Crystal, Symmetry, System, Theory, Isomer shift against NpAl2 (Np) [mm/s]
Cs2Y2NpS6, C2/m, 237Np Mössbauer spectrum, r2SCAN+rVV10, -4
NpLaBa₂O₆, "P2₁/c, #14", 237Np Mössbauer spectrum, DFT (r2SCAN), -38